Simulation summary

Compound & Symmetry & Method & Remark & Result \\
\hline
ZrHf₂SiO₈ & Pm, #6 & MACE-MPA-0 (machine-learned potential) & - & unit cell volume 227.7 Å³; number of atoms in the cell 12 \\
U2PN2 & P-3m1 & r²SCAN & - & unit cell volume 82.60 Å³; number of formula units Z 1; volume per atom 16.52 Å³ \\
RbDyO2 & R-3m & r²SCAN & - & unit cell volume (hexagonal axes, 12 atoms) 204.7 Å³ \\
Mg₃Ir₂Fe & P4/mmm, #123 & HSE & not the ground state & unit cell volume (Z = 1) 91.94 Å³; volume per atom 15.32 Å³ \\